Calculated properties

According to r2SCAN+rVV10, trigonal LiBiMgBr6 [P-31c] has a formation energy relative to the convex hull of 24 meV per atom, a cohesive energy E_c of 2.95 eV per atom, a calculated density of 4.69 g/cc and an E_form (SOC) of -1.250 eV per atom.
At the r2SCAN+rVV10 level, triclinic Ba2Po3 [P-1] shows a formation energy relative to the convex hull of 73 meV per atom, a cohesive energy E_c of 3.78 eV per atom, a calculated density of 6.77 g/cc and an E_form (SOC) of -1.332 eV per atom.
At the r2SCAN+rVV10 level, monoclinic silver gallium telluride [P21/c] shows a formation energy relative to the convex hull of 44 meV per atom, a cohesive energy E_c of 3.06 eV per atom, a calculated density of 6.12 g/cc and an E_form (SOC) of -0.250 eV per atom. In the lab, AgGaTe2 (I-42d) shows a cohesive energy of 2.81 eV per atom (mass spectrometry) and a formation enthalpy of -119.6 kJ/mol (298 K, EMF). In the lab, AgGaTe2 (chalcopyrite, I-42d) shows a density of 6.05 g/cm³ (X-ray).
At the r2SCAN+rVV10 level, triclinic C24H26N4Ni2O16 [P-1] shows a formation energy relative to the convex hull of 219 meV per atom, a cohesive energy E_c of 4.94 eV per atom and a calculated density of 1.83 g/cc.
At the r²SCAN level, monoclinic Ba2Cu2ZrS5 [C2/m] shows a formation energy relative to the convex hull of 0.0 meV per atom, a cohesive energy E_c of 4.91 eV per atom and a calculated density of 4.86 g/cc.
According to r2SCAN+rVV10, monoclinic C2H7N4O5PZn [P21/c] has a formation energy relative to the convex hull of 14 meV per atom, a cohesive energy E_c of 4.52 eV per atom and a calculated density of 2.51 g/cc.
At the r2SCAN+rVV10 level, monoclinic C9H16O4 [C2/c] shows a formation energy relative to the convex hull of 82 meV per atom, a cohesive energy E_c of 4.52 eV per atom and a calculated density of 1.40 g/cc.
According to r2SCAN+rVV10, trigonal KYPuCl6 [P-31c] has a formation energy relative to the convex hull of 58 meV per atom, a cohesive energy E_c of 4.34 eV per atom, a calculated density of 3.45 g/cc and an E_form (SOC) of -2.431 eV per atom.